Formula, Space group, Method, Remark, Magnetic moment per formula unit [μB]
orthorhombic V₅Mn₆Al, Immm, r²SCAN, -, 4.13
CaCu4P2, P42/mnm, r2SCAN+rVV10, -, 0.00
triclinic NiHPO₄·3H₂O, P1, r2SCAN+U+rVV10, -, 0.00
orthorhombic Ag₂CrOF₄, Cmc2₁, r²SCAN, another spin order may be lower, 2.0
KSrVO4, P212121, r²SCAN, -, 0.00
tetragonal PtSnO₄, I4₁md, r²SCAN, -, 0.00
tetragonal LiZr₄C₄O, I4/mmm, r²SCAN, -, 0.00
tetragonal K₃PdH₃, P4₂/mnm, r²SCAN, -, 0.00
rhombohedral Rb₃KBa₄Ti₄Nb₄O₂₄, R3m, r²SCAN, -, 0.00
rhombohedral Co₆HgSn, R3̄m, GGA-PBEsol, another spin order may be lower, 8.39
tetragonal CdZnSi₂Sb₄, I4̄, r2SCAN+rVV10, -, 0.00
orthorhombic Pb₂MnO₃, Pmmn, r2SCAN+U+rVV10, -, 0.00